Calculated properties

Formula	Symmetry	Theory	Remark	Result
Nb2PdTe6	C2/m	r²SCAN+rVV10	-	total magnetic moment per formula unit 0.00 μB
Sc2SeS2	C2/c	r²SCAN+rVV10	-	net magnetic moment 0.00 μB/formula unit
YbW4C4	I4/m	r2SCAN meta-GGA	-	total spin moment 0.00 μB per formula unit
La2YTi2N6	I4/mmm	r2SCAN meta-GGA	the magnetic order is undecided	net moment 0.52 μB/formula unit
VCl3	R-3	optB86b-vdW	-	magnetic moment 2.0 μB per formula unit
Rb2MgCl4	I4/mmm	HSE06 hybrid DFT	-	net moment m per formula unit 0.00 μB
Na2FeO4	Cmcm	DFT (PBEsol)	other calculations of this phase find no net moment	total spin moment per formula unit 2.00 μB
TlCaBr3	Pnma	r²SCAN+rVV10	-	magnetic moment per formula unit 0.00 μB
samarium sesquioxide	R-3c	HSE06 hybrid DFT	4f moments left out	net moment m per formula unit 0.00 μB
Fe4CoPt2Ni	P4mm	HSE06 hybrid DFT	another spin order may be lower	total magnetic moment per formula unit 16.60 μB
Ti5VAlC3	R3m	BEEF-vdW	-	net magnetic moment 0.08 μB per formula unit
Mg5TiAl2	C222	PBEsol+SOC	another spin order may be lower	magnetic moment 1.07 μB per formula unit
chromium oxytrifluoride	P4_2/mnm	r²SCAN+rVV10	the magnetic order is undecided	total magnetic moment 1.0 μB per formula unit
Ba2Pd	P4_2/mnm	r2SCAN meta-GGA	-	net magnetic moment 0.00 μB per formula unit
Na3Li2ReO6	C2/m	r2SCAN meta-GGA	-	magnetic moment 0.00 μB/formula unit
Ag5Ni4	I4/mmm	DFT (PBEsol)	another spin order may be lower	magnetic moment 1.77 μB/formula unit
Pd3Ge2O5	C2/m	r2SCAN meta-GGA	the magnetic order is undecided	net moment per formula unit 0.73 μB
CuZn2P2O8	P-1	PBEsol+SOC	other calculations of this phase find no net moment	total magnetic moment per formula unit 1.00 μB
CsCo3F10	Pma2	PBE+U	-	magnetic moment 0.00 μB per formula unit
Ba2Al	I4/mmm	r²SCAN+rVV10	-	total magnetic moment per formula unit 0.00 μB
Zr2SiSe	Cmcm	r2SCAN meta-GGA	-	magnetic moment 0.00 μB/formula unit
Li3B13N14	Pm	r²SCANh	-	net magnetic moment 0.00 μB per formula unit
tricalcium divanadate	C2/m	r2SCAN meta-GGA	-	net magnetic moment 0.01 μB per formula unit
hexagonal Laves phase HfCr2	-	r2SCAN meta-GGA	-	magnetic moment 0.1 μB per formula unit